Simulation summary

compound, space group, case, method, remark, result
potassium lithium barium bromide KLiBaBr4, No. 11, -, r2SCAN+rVV10 shifted to the HSE06 gap, -, long-wavelength limit of the optical refractive index n_∞ 1.76; high-frequency relative permittivity 3.09; real refractive index (589 nm) 1.79; Δn (long-wavelength limit) 0.028; Δn(589 nm) 0.029; Abbe value 35
C7H10N6O8S, No. 2, -, r2SCAN+rVV10, -, atomic volume 9.5 A^3/atom
intermetallic Pd3Al2, No. 194, -, DFT-r2SCAN, -, ε′(633 nm) -6.8; imaginary part of the dielectric constant at a wavelength of 633 nm 22
calcite calcium carbonate, No. 167, +1.5% isotropic strain within the (10-10) plane, DFT-PBEsol, -, E_strain 1.554 meV per atom; average of the two in-plane principal stresses (tension taken as positive) 1.638 GPa
HfSeTe, No. 156, under an applied pressure of 6 GPa, rVV10, -, lowest optical phonon frequency at Γ (imaginary shown as negative) 29.04 cm-1
intermetallic Mn3Pd5, No. 123, magnetic moments reversed on every other (110) plane, DFT-PBEsol, -, atomic volume 14.0 A^3/atom
Fe5O24P6Sn, No. 146, -, r2SCAN+U, -, E_above_hull 30 meV per atom; ρ 3.66 g/cm³; E_form (SOC) -2.187 eV/atom
P6PrSi2, No. 36, -, r2SCAN shifted to the HSE06 gap, 4f levels left out, calculated absorption onset relative to the band gap 0.36 eV; direct-transition absorption onset at α = 10 × 10⁴ cm⁻¹ 2.44 eV; optical absorption coefficient for vertical transitions at a wavelength of 589 nm 2.8 per μm; ideal solar cell efficiency for a 0.5 μm thick absorber with direct absorption only 25.0 %